Simulation summary

At the r2SCAN meta-GGA level, LiPdIrF6 (space group P-31c, #163) shows a unit cell volume of 216.5 Å³ and a number of atoms in the cell of 18.
According to HSE06 hybrid DFT, InGa4AlP6 (space group Pmm2, #25) has a cell volume V of 254.3 Å³ and a number of formula units Z of 1.
At the r2SCAN meta-GGA level, Bi16O25 (space group I-42m, #121) shows a unit cell volume (82 atoms) of 1365 Å³.
At the PET-MAD-S 1.6 (machine-learned potential) level, As (space group R-3m, #166) shows a unit cell volume (hexagonal axes) of 59.89 Å³ and a number of atoms in the cell of 3.
According to MACE-MPA-0 (machine-learned potential), VWMn4 (space group P-3m1) has a volume of the unit cell (Z = 2) of 146.1 Å³.
According to DFT (PBE), Cd2HgS3 (space group P3m1, #156) has a volume of the unit cell of 158.4 Å³, a number of formula units Z of 1 and a volume per atom of 26.40 Å³.
According to MACE-MPA-0+D3(BJ) (machine-learned potential), Sb2GeO5 (space group Cmc21, #36) has a volume of the conventional unit cell (32 atoms) of 462.4 Å³.
At the SevenNet-l3i5+D3(BJ) (machine-learned potential) level, BaCdOS (space group R3m, #160) shows a unit cell volume (hexagonal axes, 12 atoms) of 255.9 Å³.
According to MS-PBEl, CaZnMg2O4 (space group Pmm2, #25) has a cell volume V (8 atoms) of 87.23 Å³.
At the r²SCAN+D3(BJ)-ATM level, Al5As4Sb (space group Imm2, #44) shows a cell volume V of 476.5 Å³, a number of formula units Z of 2 and a volume per atom of 23.82 Å³.
According to MACE-MPA-0 (machine-learned potential), Au3Cu2 (space group R-3m) has a volume of the unit cell (hexagonal axes, 15 atoms) of 240.0 Å³ and a volume per atom of 16.00 Å³.
According to r2SCAN meta-GGA, Sr2TiReO6 (space group I4/m, #87) has a unit cell volume (Z = 2) of 244.4 Å³ and a volume per atom of 12.22 Å³.
At the SevenNet-l3i5 (machine-learned potential) level, TiZrCoSi2 (space group F222) shows a unit cell volume (Z = 4) of 306.0 Å³.
According to r²SCAN+rVV10, ordered ZnTe0.8S0.2 (space group Imm2, #44) has a unit cell volume of 523.2 Å³, a number of atoms in the cell of 20 and a volume per atom of 26.16 Å³.
At the r2SCAN meta-GGA level, Zr (space group Fm-3m) shows a unit-cell volume (4 atoms) of 93.52 Å³.
At the r2SCAN meta-GGA level, ZrMoNb2N4 (space group P-6m2, #187) shows a volume of the conventional unit cell of 86.35 Å³ and a number of atoms in the cell of 8.